Simulation summary

Task: estimate the r2SCAN meta-GGA result for the zirconium copper antimonide Zr2CuSb3 in P-4m2, no. 115.
Answer: magnitude of the Cu quadrupole coupling constant 23.4 MHz and highest ν_NQR(Cu) 11.7 MHz

Q: What does r2SCAN+rVV10 give for face-centered cubic Au (110) covered by cubic Nb3Ge (110)?
A: The work per unit area to separate the interface into two free surfaces is 4.25 J m⁻², the smallest cross-interface atomic separation is 2.71 angstrom and the contact potential across the interface is -1.32 eV.

Q: What does r2SCAN+U give for the sodium lithium iron fluoride Na4LiFeF8 in Cmmm, no. 65?
A: The energy above the convex hull is 43 meV atom⁻¹ and the density is 2.72 g cm⁻³.

Q: What does r2SCAN+SOC give for Zr3C2N in P-3m1, no. 164?
A: The ΔH_f is -1.4 eV atom⁻¹.

Q: What does r2SCAN+rVV10 with HSE06 band edges give for an orthorhombic RuP2 (101)/rhombohedral LiCoO2 (10-14) heterostructure, coincidence cell 2?
A: The barrier height for holes going from RuP2 to LiCoO2 is 1.84 eV and the barrier height for electrons going from LiCoO2 to RuP2 is -1.37 eV.

Q: What does r2SCAN meta-GGA give for the uranium vanadium selenide UVSe3 in Pnma, no. 62 (remark: may be too low, without LO-TO splitting)?
A: The highest phonon frequency ω_max is 249 1/cm.

Q: What does DFT (PBEsol) give for ZrTiZnGa intermetallic in I-4m2, no. 119?
A: The lowest zone-center optical phonon frequency (negative if imaginary) is 154.0 1/cm, the phonon-limited in-plane resistivity ρ_ab at 300 K is 27.50 uOhm cm, the phonon contribution to the c-axis resistivity at 300 K is 71.72 uOhm cm, the electron-phonon coupling constant λ is 0.408 and the electron mean free path at 300 K is 4.093 nm.

Q: What does r2SCAN meta-GGA give for Na6MnS4 in P63mc (at 300 K)?
A: The percentage ratio of third-order to harmonic forces under classical thermal sampling is 25, the Γ_4ph as a percentage of Γ_total for heat-carrying phonons is 13 and the percentage of κ_lat carried by phonon coherences is 27.

Task: estimate the r2SCAN with HSE06 band edges result for a calcium-on-titanium antisite defect in CaTiTeO6 in P312, no. 149 (remark: further charges may be stable).
Answer: PL FWHM (300 K, electron capture, initial charge -1) 0.72 eV

Q: What does r2SCAN+rVV10 and r2SCAN give for TiGeTe4 in Cmc21, no. 36?
A: The α_e is 0.219, the polaron binding energy for electrons is 3.4 meV, the electron-polaron mass m_pol is 0.49 m_e, the hole–LO-phonon Fröhlich coupling α_h is 0.253, the polaron binding energy for holes is 4.0 meV and the hole-polaron mass m_pol is 0.53 m_e.

Task: estimate the r2SCAN+rVV10 shifted to the HSE06 gap result for RbLi2SbI6 in R-3.
Answer: zero-frequency electronic refractive index 2.16, high-frequency dielectric constant ε_∞ 4.65, 589 nm refractive index 2.34, optical birefringence (λ → ∞) 0.076, optical anisotropy Δn (589 nm) 0.113 and Abbe number 7.5

Q: What does r2SCAN meta-GGA give for BaFeAgP in P4/nmm?
A: The avg. Bader vol. (Ba) is 27.5 Å^3, the avg. Bader vol. (Fe) is 12.1 Å^3, the avg. Bader vol. (Ag) is 26.9 Å^3 and the avg. Bader vol. (P) is 24.0 Å^3.